Calculated properties

According to Meep, on r2SCAN with the gap of HSE06, monoclinic Ag1 Cu1 Ge1 Se3 (space group No. 9) has an extinction ratio of the wire grid at 365 nm of 17.5 dB and a wire-grid transmittance T at λ = 365 nm of 71 %.
According to Meep, on PBEsol, L21 Cu2ZrIn (gap: HSE06, wavelength: 365, period: 100, width: 30, height: 150) has an extinction ratio of the wire grid at 365 nm of 39.0 dB and a wire-grid transmittance T at λ = 365 nm of 62 %.
According to Meep, on r2SCAN with the gap of HSE06, monoclinic Cu2 Pb4 S2 Se3 (space group No. 12) has an extinction ratio of the wire grid at 365 nm of 51.5 dB and a wire-grid transmittance T at λ = 365 nm of 54 %.
At the Meep, on r2SCAN level, SrCaZn2 (space group Pmc21) shows an extinction ratio of the wire grid at 365 nm of 10.4 dB and a wire-grid transmittance T at λ = 365 nm of 53 %.